DFT results

crystal & space group & case & method & lowest optical phonon at the zone centre (negative if imaginary) [cm⁻¹] \\
\hline
rock-salt CsF & Fm-3m & +0.75% biaxial strain in the (001) plane & DFT (PBEsol) & 105.7 \\